r²SCAN with HSE06 band edges gives N replacing O in trigonal SrGeTeO6 (#149) an emission FWHM at 300 K for hole capture in charge state -1 of 0.70 eV.
r²SCAN+U gives orthorhombic Cs2RbMnO4 (#44) an effective density of states at the valence band edge at 300 K of 6.3e+20 cm^-3, an energy separation to the next valence band of the same spin of 0.01 eV and a separation of the valence-band edges of the two spin channels of 1.21 eV.
r2SCAN predicts that Rh5Zn3 (Cmmm) has a volume per atom of 13.6 A^3/atom.
Experimentally, NiS2 (Pa-3) has a bulk modulus of 109 GPa (vaesite, isothermal, linear P-V fit to 4 GPa, static compression). OFR2 gives pyrite-type NiS2 (#205) an incompressibility of 101 GPa.